DFT results

The (0 0 1) surface plane of Mg2CdZn2Te5 (space group I-4m2) was studied in r²SCAN+rVV10, where its surface energy γ equals 0.47 J/m2.
The (110) surface of Cu2ZnSiTe2S2 (space group C2) was studied in r²SCAN, where its surface energy γ equals 0.32 J/m2.
Within r²SCAN, the (1 1 0) surface plane of MoSi2-type FeAl2 (FeAl2 termination above FeAl2) is found to have a surface energy γ of 1.78 J/m2.
Within r²SCAN, the (0 1 0) surface plane of ordered Mg0.5Hg0.5S (space group Cm) (MgHgS2 termination above MgHgS2) is found to have a surface energy γ of 0.41 J/m2.
Within r²SCAN, the (11-23) surface plane of delafossite PdRhO2 is found to have a surface energy γ of 1.62 J/m2.
The (0001) surface plane of Ti3Pt2Au2C2 (space group R-3m) was studied in r²SCAN, where its surface energy γ equals 0.85 J/m2.
The (1 0 0) surface plane of Mn14CoGe (space group Pm-3m) was studied in r²SCAN, where its surface energy γ equals 1.48 J/m2.
Within HSE, the (11-20) surface of CoNi3 (space group R-3m) (4.9 Å film) (remark: doubtful: it includes the strain energy of another functional's geometry) is found to have a surface energy γ of 1.79 J/m2.
The (20-21) surface plane of TiV2 (space group P-3m1) was studied in r²SCAN+rVV10, where its surface energy γ equals 2.32 J/m2.
The (103) surface of CaLa2Co2ThO8 (space group P4/mmm) was studied in r²SCAN, where its surface energy γ equals 0.95 J/m2.
Within r²SCAN, the (10-2) surface of BaPd2S4 (space group P21/m) (remark: perhaps lowered by a distortion) is found to have a surface energy γ of 0.36 J/m2.
Within r²SCAN+rVV10, the (2 3 1) surface plane of C7H12 (space group P-1) is found to have a surface energy γ of 0.11 J/m2.